DFT-HSE06 gives MgAg2SnTe4 (I-4) an a-axis length of 6.507 Å, a c-axis lattice parameter of 12.76 Å, a density of 5.342 g/cm^3, a mean nearest-neighbour distance of 2.787 Å, a distance from magnesium to the closest atom in its first coordination shell of 2.797 Å and a largest Mg–ligand distance in the first coordination shell of 2.797 Å.
rVV10 predicts that a 2D sheet of Sn3Ge2S2Se8 (Cm) (1 layer) has a cleaving energy of 0.40 J/m^2.
r²SCAN with HSE06 band edges gives the H interstitial (H_{i}) in Al4SnO7 (Pmn21) a trap level Et − Ev (+1/-1) of 3.27 eV and a trap depth Ec − Et (+1/-1) of 1.40 eV.
r²SCAN with HSE06 band edges predicts that a Fe dopant on a Mg site (Fe_{Mg}) in Mg2HgCdS4 (I-42m) (remark: further charges may be stable) has a number of unpaired electrons in the +1 charge state of 5 and a number of unpaired electrons in the 0 charge state of 4.
r²SCAN+rVV10 predicts that a film of β-TeO3(10-11) on cubic Si(111) has a shortest nearest-neighbor distance across the interface of 1.60 Å.
r²SCAN+rVV10 shifted to the HSE06 gap predicts that SrPbSiS4 (P21/m) has a b-axis refractive index at 589 nm of 2.53, a refractive index at 589 nm at 37° to the c axis of 2.59 and a 589 nm refractive index along an indicatrix axis inclined at 18° to a of 2.62.
DFT-r2SCAN predicts that Sr2Au7In (P-4m2) (remark: metallic, and in good metals electrons carry most of the heat) has a Pugh's ductility index (B/G) of 6.95, a compressional wave velocity of 2.76 km s⁻¹, a transverse sound velocity of 0.96 km s⁻¹, an average acoustic velocity of 1.09 km s⁻¹, a Debye temp. of 114 K and a minimum lattice contribution to the thermal conductivity of 0.32 W m-1 K-1.
r²SCAN+rVV10 gives Si0.61Al0.15Zr0.13B0.11O0.84N0.69 glass (remark: a learned potential made the glass) a specific heat capacity in the harmonic approximation at 100 K of 0.200 J/(g K), a specific heat capacity in the harmonic approximation at 150 K of 0.339 J/(g K), a specific heat capacity in the harmonic approximation at 200 K of 0.462 J/(g K), a specific heat capacity in the harmonic approximation at 250 K of 0.566 J/(g K), a specific heat capacity in the harmonic approximation at 300 K of 0.653 J/(g K) and a specific heat capacity in the harmonic approximation at 400 K of 0.783 J/(g K).